Simulation summary

Pb2CaWO6 (I4/m) was studied in DFT (r2SCAN), where its cell volume equals 281.4 Å³ and its number of atoms in the cell equals 20.
Within DFT (r2SCAN), orthorhombic hafnium titanium nitride (Hf3TiN) (#38) is found to have a unit-cell volume (Z = 2) of 175.9 Å³.